CuP3 (I-42d) by r²SCAN → net moment 0.00 μB/formula unit
Sr2Ir5Ga2 (R-3m) by r²SCAN → magnetic moment 0.00 μB per formula unit
KZn2H5 (Pnma) by r²SCAN → net magnetic moment 0.00 μB per formula unit
NaMnAsO4 (Pnma) by PBEsol+U (remark: not the ground state) → total magnetic moment 5.00 μB per formula unit